Calculated properties

LaCd (100)/PbSe (100) interface by r2SCAN+rVV10 → shortest distance across 2.86 Å
Ca<sub>4</sub>AgAuN [Cmcm, #63] by r2SCAN → interband ε2 (0.5 eV) 13, interband ε2 (0.75 eV) 16, interband ε2 (1 eV) 18, interband ε2 (1.25 eV) 33, interband ε2 (1.5 eV) 14, interband ε2 (2 eV) 7.2